| Formula | Space group | Functional | Calculated smallest vertical gap minus fundamental gap at the TASK level [eV] |
|---|---|---|---|
| MoSeS | P-3m1 | TASK | 0.75 |
| ScAlCO | P3m1 | TASK | 1.42 |
| TaAsO5 | P-1 | TASK | 0.24 |